Hf2VSi2Ge (Cmmm) by TM -> unit cell volume (Z = 2) 189.9 Å³
Mn6SSeTe4 (#156) by PBEsol -> unit cell volume (12 atoms) 332.3 Å³, volume per atom 27.70 Å³
LiYBaTe3 (#11) by PBEsol -> unit cell volume 389.9 Å³, number of formula units Z 2
Co4PaB (#191) by r2SCAN -> unit cell volume 143.6 Å³, number of formula units Z 2
InScGa2O6 (#146) by MACE-MPA-0+D3(BJ) (machine-learned potential) -> unit cell volume (hexagonal axes, Z = 3) 331.9 Å³
InAgAu2 (#156) by LDA -> unit cell volume 70.99 Å³, number of atoms in the cell 4
MoTaLiO6 (#159) by LDA -> unit cell volume 187.6 Å³, number of formula units Z 2
Si8C2Sn5Ge (#38) by r2SCAN -> unit cell volume (32 atoms) 682.7 Å³
Sn5S2Se8 (#12) by rev-vdW-DF2 -> unit cell volume 771.1 Å³, number of atoms in the cell 30
Al2GaN3 (#119) by optB88-vdW -> unit cell volume (Z = 2) 132.2 Å³
BeAuVO4 (I-4) by r2SCAN -> unit cell volume (14 atoms) 181.1 Å³
SnLaBO5 (#144) by HSE06 -> unit cell volume 306.2 Å³, number of atoms in the cell 24
Zn3HgCdSe5 (#44) by Stillinger-Weber (force field) -> unit cell volume (20 atoms) 494.4 Å³, volume per atom 24.72 Å³
SbAlNP (P2221) by PET-OMAD-S (machine-learned potential) -> unit cell volume (Z = 2) 144.7 Å³
Zn2Pb3Te5 (#166) by r2SCAN -> unit cell volume (hexagonal axes) 900.0 Å³, number of atoms in the cell 30, volume per atom 30.00 Å³
CoIrSr2Si2 (#115) by r2SCAN -> unit cell volume (6 atoms) 144.2 Å³, volume per atom 24.03 Å³
Y2Sc8AlGaN12 (Cm) by HSE06 -> unit cell volume 547.0 Å³, number of atoms in the cell 48
Pd2PtFeMn2 (#99) by PBEsol (remark: not the ground state) -> unit cell volume (6 atoms) 83.79 Å³, volume per atom 13.96 Å³
GaAlTe2 (I4/mcm) by r2SCAN+rVV10 -> unit cell volume 451.7 Å³, number of atoms in the cell 16, volume per atom 28.23 Å³
InGa2P2Bi (P3m1) by LDA -> unit cell volume 148.9 Å³, number of formula units Z 1
In3AlP2AsSb (#25) by PET-MAD-S 1.6+D3(BJ) (machine-learned potential) -> unit cell volume 212.2 Å³, number of atoms in the cell 8, volume per atom 26.53 Å³
FrH3Se2O6 (#1) by r2SCAN -> unit cell volume 357.4 Å³, number of atoms in the cell 24, volume per atom 14.89 Å³
Li6SrON2 (P-3m1) by r2SCAN -> unit cell volume (Z = 1) 101.7 Å³, volume per atom 10.17 Å³
Ir7Ti9N2 (#221) by r2SCAN -> unit cell volume 500.4 Å³, number of atoms in the cell 36
MgCoPb (P4/nmm) by r2SCAN -> unit cell volume 112.7 Å³, number of formula units Z 2
Pd4Ni2Te (#123) by r2SCAN -> unit cell volume 111.5 Å³, number of atoms in the cell 7
SiGeC14 (#44) by PBE -> unit cell volume 227.9 Å³, number of atoms in the cell 32
SnGe (#8) by GFN1-xTB (tight binding) -> unit cell volume (20 atoms) 564.7 Å³, volume per atom 28.24 Å³
BiSb3Te6 (#6) by PBE+D3(BJ) -> unit cell volume (Z = 1) 320.3 Å³
β-brass (CuZn) (Pm-3m) by r2SCAN -> unit cell volume 24.90 Å³, number of formula units Z 1
Zn2RhTa (#99) by LDA -> unit cell volume 56.86 Å³, number of atoms in the cell 4, volume per atom 14.22 Å³
Ti6Cd2Cu (Fmmm) by PBEsol -> unit cell volume 599.4 Å³, number of atoms in the cell 36